First-principles data

## CsPrZnTe3 (Cmcm)
r2SCAN+rVV10 results
Cs 5p orbital occupancy per atom: 6.0
normalized first moment of the occupied Cs 5p projected density of states about the VBM: -8.39 eV
Pr 5d orbital occupancy per atom: 2.0
Zn 3d orbital occupancy per atom: 10
normalized first moment of the occupied Zn 3d projected density of states about the VBM: -6.83 eV
Te 5s orbital occupancy per atom: 1.8

## BaMg2MnTe4 (Cmcm)
r2SCAN+rVV10 results
Ba 5p orbital occupancy per atom: 6.0
normalized first moment of the occupied Ba 5p projected density of states about the VBM: -13.27 eV
Mn 3d orbital occupancy per atom: 5.5
normalized first moment of the occupied Mn 3d projected density of states about the VBM: -3.05 eV
Te 5s orbital occupancy per atom: 1.9
normalized first moment of the occupied Te 5s projected density of states about the VBM: -10.52 eV

## AcH(CN2) (Cmcm, #63)
r2SCAN results
Ac 6d orbital occupancy per atom: 1.3
normalized first moment of the occupied Ac 6d projected density of states about the VBM: -2.73 eV
Ac 5f orbital occupancy per atom: 0.4
normalized first moment of the occupied Ac 5f projected density of states about the VBM: -2.49 eV
C 2p orbital occupancy per atom: 1.9
normalized first moment of the occupied C 2p projected density of states about the VBM: -4.97 eV

## Fe5ZnAl2 (I4/mmm, #139)
r2SCAN results
Fe 3d orbital occupancy per atom: 6.8
occupied Fe 3d band centre relative to E_F: -2.60 eV
Zn 3d orbital occupancy per atom: 9.9
occupied Zn 3d band centre relative to E_F: -7.58 eV
Al 3p orbital occupancy per atom: 2.7
occupied Al 3p band centre relative to E_F: -4.01 eV

## mcconnellite (CuCrO2)
r2SCAN+U results
Cu 3d orbital occupancy per atom: 9.6
normalized first moment of the occupied Cu 3d projected density of states about the VBM: -1.59 eV
Cr 3d orbital occupancy per atom: 4.1
normalized first moment of the occupied Cr 3d projected density of states about the VBM: -3.00 eV
O 2p orbital occupancy per atom: 5.1
normalized first moment of the occupied O 2p projected density of states about the VBM: -4.89 eV

## C22H14N2 (P-1, #2)
r2SCAN+rVV10 results
C 2p orbital occupancy per atom: 2.8
normalized first moment of the occupied C 2p projected density of states about the VBM: -4.55 eV
H 1s orbital occupancy per atom: 0.7
normalized first moment of the occupied H 1s projected density of states about the VBM: -6.11 eV
N 2p orbital occupancy per atom: 3.6
normalized first moment of the occupied N 2p projected density of states about the VBM: -3.53 eV

## ZnCr2VO6 (P1, #1)
r2SCAN+U results
O 2p orbital occupancy per atom: 5.0
normalized first moment of the occupied O 2p projected density of states about the VBM: -4.23 eV

## Mn2N (P42/mnm)
r2SCAN results
Mn 3d orbital occupancy per atom: 5.5
occupied Mn 3d band centre relative to E_F: -3.19 eV
N 2p orbital occupancy per atom: 4.4
occupied N 2p band centre relative to E_F: -5.97 eV

## Bi16Te3 (R-3m, #166)
r2SCAN+rVV10 results
Bi 6s orbital occupancy per atom: 1.9
occupied Bi 6s band centre relative to E_F: -10.94 eV
Bi 6p orbital occupancy per atom: 3.0
occupied Bi 6p band centre relative to E_F: -2.76 eV
Te 5s orbital occupancy per atom: 1.9
occupied Te 5s band centre relative to E_F: -11.58 eV

## Ni9AlSb2 (P4/mmm, #123)
r2SCAN results
Ni 3d orbital occupancy per atom: 8.9
occupied Ni 3d band centre relative to E_F: -2.03 eV
Al 3p orbital occupancy per atom: 2.4
occupied Al 3p band centre relative to E_F: -4.31 eV
Sb 5s orbital occupancy per atom: 1.6
occupied Sb 5s band centre relative to E_F: -11.08 eV

## SrAlPuO6 (P-31c, #163)
r2SCAN+U results
Al 3p orbital occupancy per atom: 0.6
normalized first moment of the occupied Al 3p projected density of states about the VBM: -3.67 eV
Pu 6d orbital occupancy per atom: 1.6
normalized first moment of the occupied Pu 6d projected density of states about the VBM: -3.57 eV
Pu 5f orbital occupancy per atom: 4.7
normalized first moment of the occupied Pu 5f projected density of states about the VBM: -1.94 eV

## AuSn4As3 (R3m)
r2SCAN+rVV10 results
Au 5d orbital occupancy per atom: 9.6
occupied Au 5d band centre relative to E_F: -5.04 eV
Sn 5s orbital occupancy per atom: 1.6
occupied Sn 5s band centre relative to E_F: -7.33 eV
Sn 5p orbital occupancy per atom: 2.3
occupied Sn 5p band centre relative to E_F: -3.73 eV

## RhZn5 (Immm)
r2SCAN results
Rh 4d orbital occupancy per atom: 8.8
occupied Rh 4d band centre relative to E_F: -2.57 eV
Zn 3d orbital occupancy per atom: 10
occupied Zn 3d band centre relative to E_F: -7.88 eV

## KCdIn6 (P4/mmm, #123)
r2SCAN results
K 3p orbital occupancy per atom: 6.0
occupied K 3p band centre relative to E_F: -15.25 eV
Cd 4d orbital occupancy per atom: 9.9
occupied Cd 4d band centre relative to E_F: -9.45 eV
In 5s orbital occupancy per atom: 1.2
occupied In 5s band centre relative to E_F: -5.46 eV

## La2PdAl7 (I41md, #109)
r2SCAN results
La 5d orbital occupancy per atom: 2.3
occupied La 5d band centre relative to E_F: -2.29 eV
La 4f orbital occupancy per atom: 0.1
occupied La 4f band centre relative to E_F: -1.77 eV
Pd 4d orbital occupancy per atom: 9.3
occupied Pd 4d band centre relative to E_F: -4.05 eV

## Y3PtGa3Sn2 (P-62m, #189)
r2SCAN results
Ga 4p orbital occupancy per atom: 2.2
occupied Ga 4p band centre relative to E_F: -3.77 eV
Sn 5s orbital occupancy per atom: 1.3
occupied Sn 5s band centre relative to E_F: -8.09 eV
Sn 5p orbital occupancy per atom: 2.9
occupied Sn 5p band centre relative to E_F: -2.96 eV

## NaGe2N3 (Cmc21, #36)
r2SCAN results
Ge 4s orbital occupancy per atom: 0.9
normalized first moment of the occupied Ge 4s projected density of states about the VBM: -10.21 eV
Ge 4p orbital occupancy per atom: 1.3
normalized first moment of the occupied Ge 4p projected density of states about the VBM: -4.21 eV
N 2p orbital occupancy per atom: 4.4
normalized first moment of the occupied N 2p projected density of states about the VBM: -2.59 eV

## TiCrMn2 (Fm-3m)
r2SCAN results
Ti 3d orbital occupancy per atom: 3.1
occupied Ti 3d band centre relative to E_F: -1.49 eV
Cr 3d orbital occupancy per atom: 4.9
occupied Cr 3d band centre relative to E_F: -2.65 eV
Mn 3d orbital occupancy per atom: 5.8
occupied Mn 3d band centre relative to E_F: -2.50 eV

## C9H19AlN2 (Pmmn, #59)
r2SCAN+rVV10 results
C 2p orbital occupancy per atom: 3.1
normalized first moment of the occupied C 2p projected density of states about the VBM: -5.20 eV

## LaPt6B2 (P6/mmm, #191)
r2SCAN results
B 2p orbital occupancy per atom: 2.5
occupied B 2p band centre relative to E_F: -5.52 eV

## YRh3In2 (P-3m1, #164)
r2SCAN results
In 5p orbital occupancy per atom: 2.0
occupied In 5p band centre relative to E_F: -3.59 eV

## BaAuIn5 (P4/mmm, #123)
r2SCAN results
In 5p orbital occupancy per atom: 2.0
occupied In 5p band centre relative to E_F: -2.87 eV

## Cu2ZnGa (Fm-3m, #225)
r2SCAN results
Cu 3d orbital occupancy per atom: 9.8
occupied Cu 3d band centre relative to E_F: -3.89 eV
Zn 3d orbital occupancy per atom: 10
occupied Zn 3d band centre relative to E_F: -8.16 eV
Ga 4s orbital occupancy per atom: 1.4
occupied Ga 4s band centre relative to E_F: -7.61 eV

## VFe4Ir (C2/m, #12)
r2SCAN results
V 3d orbital occupancy per atom: 3.9
occupied V 3d band centre relative to E_F: -2.49 eV
Fe 3d orbital occupancy per atom: 6.7
occupied Fe 3d band centre relative to E_F: -3.06 eV
Ir 5d orbital occupancy per atom: 8.1
occupied Ir 5d band centre relative to E_F: -3.66 eV